- Bi1 Fe1 La1 O6 Zn1 [Pc]: r²SCAN+U maximum spin moment within an atomic sphere 3.77 μB, total energy of the lowest non-AM ordering minus that of the lowest AM ordering -75 meV per magnetic atom
- Er1 K1 S2 [R-3m], electrons as charge carriers: DFT-HSE06 Seebeck coefficient S at T = 900 K and doping concentration 1e+18 cm⁻³ -676 μV/K, Seebeck coefficient S at T = 900 K and doping concentration 1e+19 cm⁻³ -478 μV/K, Seebeck coefficient S at T = 900 K and doping concentration 1e+20 cm⁻³ -283 μV/K, Seebeck coefficient S at T = 900 K and doping concentration 1e+21 cm⁻³ -115 μV/K
- Cu3V4O12 [Im-3]: DFT-r2SCAN width of the spectral range with hyperbolic behavior 0.00 eV, metric chroma (C*) 5, L* 66, a* 2, b* 5, smallest principal value of ħω_p 1.92 eV
- Cr3O4 [I41/amd]: r²SCAN+U maximum spin moment within an atomic sphere 3.02 μB, mean spin-splitting energy over the uppermost 1 eV of the occupied bands 0.031 eV, avg. spin splitting (CBM to CBM + 1 eV) 0.054 eV, total energy of the lowest non-AM ordering minus that of the lowest AM ordering 5.4 meV per magnetic atom
- Mg1 Te1 [R3m], -0.5% biaxial strain in the (0001) plane: DFT-PBEsol lowest optical-branch frequency at the BZ center (negative for an imaginary mode) 32.65 cm-1, isotropic average of the lattice thermal conductivity tensor at 300 K 7.378 W m-1 K-1, κL perpendicular to c at 300 K 7.333 W m-1 K-1, c-axis phonon thermal conductivity κph at T = 300 K 7.469 W m-1 K-1, direction-averaged lattice contribution to the thermal conductivity at 300 K with every element isotopically pure 7.573 W m-1 K-1
- BaCaCuAl [R3m], neutral Ca-on-Ba antisite, 28-atom cell, from the pure elements: MACE-MPA-0 (machine-learned potential) formation energy E_f -0.15 eV
- O7 P2 Pd2 [C2/c], positive charge carriers (holes): r²SCAN with spin–orbit coupling (remark: The undoped crystal's own electrons and holes change the coefficient by 10 μV/K or more up to 10¹⁹ per cm³ at 900 K, and the second set's often at heavier doping and lower temperature too. Those values, of which some even have their sign reversed, hang on the gap, and on giving electrons and holes the same relaxation time. r2SCAN usually makes a gap too narrow. HSE06 gives these bands a gap of 2.85 eV; The holes are so heavy that they may hop rather than move in bands, which the calculation assumes) Seebeck coefficient S at T = 600 K and doping concentration 1e+18 cm⁻³ 818 μV/K, Seebeck coefficient S at T = 600 K and doping concentration 1e+19 cm⁻³ 628 μV/K, Seebeck coefficient S at T = 600 K and doping concentration 1e+20 cm⁻³ 429 μV/K, Seebeck coefficient S at T = 600 K and doping concentration 1e+21 cm⁻³ 228 μV/K
- Au2 Ga2 Mg2 Sr1 [R-3m]: DFT-r2SCAN total DOS at the Fermi energy calculated with SOC 0.41 per eV per atom